First-principles data

Calculations on Ca₂NiIrN₂ [I4/mmm] with r2SCAN+rVV10 yield a hyperbolic bandwidth of 0.28 eV, a chroma in the L*a*b* color space of 2, a lightness L* of 76, an a* (redness/greenness) of -2, a b* of 1 and a minimum plasma energy over polarizations of 1.99 eV.

Calculations on Pt₂PbSb [P-6m2] with r2SCAN yield a hyperbolic bandwidth of 0.00 eV, a chroma in the L*a*b* color space of 7, a lightness L* of 85, an a* (redness/greenness) of 2, a b* of 6 and a minimum plasma energy over polarizations of 5.36 eV.

Calculations on Y2Pt2Pb [P4/mbm] with r2SCAN yield a hyperbolic bandwidth of 0.00 eV, a chroma in the L*a*b* color space of 5, a lightness L* of 80, an a* (redness/greenness) of -3, a b* of 3 and a minimum plasma energy over polarizations of 4.00 eV.

With r2SCAN, we obtain for Hf₃Rh₄ [R-3] a hyperbolic bandwidth of 0.00 eV, a chroma in the L*a*b* color space of 4, a lightness L* of 74, an a* (redness/greenness) of 3, a b* of 3 and a minimum plasma energy over polarizations of 2.61 eV.

Calculations on YPt2Cd [Fm-3m] with r2SCAN yield a hyperbolic bandwidth of 0.00 eV, a chroma in the L*a*b* color space of 24, a lightness L* of 82, an a* (redness/greenness) of 5, a b* of 23 and a minimum plasma energy over polarizations of 6.66 eV.

With r2SCAN, we obtain for CaMgIn [Pnma] a hyperbolic bandwidth of 0.00 eV, a chroma in the L*a*b* color space of 4, a lightness L* of 83, an a* (redness/greenness) of 2, a b* of 4 and a minimum plasma energy over polarizations of 3.21 eV.

With r2SCAN, we obtain for MoNiSi [Pnma] a hyperbolic bandwidth of 0.00 eV, a chroma in the L*a*b* color space of 4, a lightness L* of 78, an a* (redness/greenness) of -1, a b* of 4 and a minimum plasma energy over polarizations of 1.66 eV.

With r2SCAN, we obtain for LiGa₂Al₂ [I4/mmm] a hyperbolic bandwidth of 0.00 eV, a chroma in the L*a*b* color space of 1, a lightness L* of 92, an a* (redness/greenness) of 0.00, a b* of 0.00 and a minimum plasma energy over polarizations of 6.36 eV.

Calculations on α-TiNI [Pmmn] with r2SCAN yield a hyperbolic bandwidth of 0.00 eV, a chroma in the L*a*b* color space of 3, a lightness L* of 66, an a* (redness/greenness) of 2, a b* of -3 and a total solar absorptance of a smooth, flat surface of 68 %.

Calculations on PdSnTe [F-43m] with r2SCAN yield a hyperbolic bandwidth of 0.00 eV, a chroma in the L*a*b* color space of 5, a lightness L* of 80, an a* (redness/greenness) of 1, a b* of -5 and a total solar absorptance of a smooth, flat surface of 40 %.

Calculations on CsCl-type LiPb with r2SCAN+rVV10 yield a hyperbolic bandwidth of 0.00 eV, a chroma in the L*a*b* color space of 1, a lightness L* of 99, an a* (redness/greenness) of 0.00, a b* of 1 and a minimum plasma energy over polarizations of 9.67 eV.

With r2SCAN, we obtain for Sr2Mg2Rh [P4/nmm] a hyperbolic bandwidth of 0.00 eV, a chroma in the L*a*b* color space of 10, a lightness L* of 83, an a* (redness/greenness) of -5, a b* of 8 and a minimum plasma energy over polarizations of 2.59 eV.

With r2SCAN, we obtain for palladium cobalt oxide [P6₃/mmc] a hyperbolic bandwidth of 0.52 eV, a chroma in the L*a*b* color space of 2, a lightness L* of 67, an a* (redness/greenness) of 2, a b* of -2 and a minimum plasma energy over polarizations of 0.17 eV.

Calculations on HfGeTe [P4/nmm] with r2SCAN+D4 yield a hyperbolic bandwidth of 0.50 eV, a chroma in the L*a*b* color space of 8, a lightness L* of 67, an a* (redness/greenness) of -1, a b* of -8 and a minimum plasma energy over polarizations of 1.16 eV.

With r2SCAN+rVV10, we obtain for YSnTe2Se2 [P4/nmm] a hyperbolic bandwidth of 1.17 eV, a chroma in the L*a*b* color space of 5, a lightness L* of 74, an a* (redness/greenness) of -5, a b* of -1 and a minimum plasma energy over polarizations of 0.23 eV.

With r2SCAN, we obtain for LiMg₂In₃ [Pmma] a hyperbolic bandwidth of 0.00 eV, a chroma in the L*a*b* color space of 2, a lightness L* of 90, an a* (redness/greenness) of 1, a b* of 1 and a minimum plasma energy over polarizations of 5.93 eV.

Calculations on MgNiN [P-6m2] with r2SCAN+rVV10 yield a hyperbolic bandwidth of 0.84 eV, a chroma in the L*a*b* color space of 7, a lightness L* of 66, an a* (redness/greenness) of -2, a b* of 7 and a minimum plasma energy over polarizations of 0.32 eV.

With r2SCAN+rVV10, we obtain for YAlC [Cmcm] a hyperbolic bandwidth of 0.00 eV, a chroma in the L*a*b* color space of 6, a lightness L* of 73, an a* (redness/greenness) of -5, a b* of 3 and a minimum plasma energy over polarizations of 2.35 eV.